First-principles data

1. AgAuIn$_{2}$O$_{4}$ (P$\bar{6}$m2), gold vacancy (V$_{Au}$), in equilibrium with the phases into which the crystal would decompose: r2SCAN with HSE06 band edges defect formation energy ΔH$_{D}$,q (q = 0, E$_{F}$ = E$_{V}$) 0.92 eV, defect formation energy ΔH$_{D}$,q (q = -1, E$_{F}$ = E$_{V}$) 1.34 eV
2. topaz-type Al$_{2}$GeO$_{4}$F$_{2}$, sulfur dopant on a fluorine site (S$_{F}$), in the growth that favours it most: r2SCAN with HSE06 band edges (remark: further charges may be stable) defect formation energy ΔH$_{D}$,q (q = +3, E$_{F}$ = E$_{V}$) -1.65 eV, defect formation energy ΔH$_{D}$,q (q = +1, E$_{F}$ = E$_{V}$) 1.47 eV, defect formation energy ΔH$_{D}$,q (q = 0, E$_{F}$ = E$_{V}$) 3.73 eV, defect formation energy ΔH$_{D}$,q (q = -1, E$_{F}$ = E$_{V}$) 7.65 eV